Computed values

## NbV2C2 (No. 166), keeping the HfV2C2 lattice
LDA results
average DOS within approximately ±0.2 eV of the Fermi level: 0.582 states/eV per atom

## antiperovskite Mn4N (Pm-3m)
r2SCAN results
mean Bader charge on manganese atoms: 0.42 e
mean Bader charge on nitrogen atoms: -1.68 e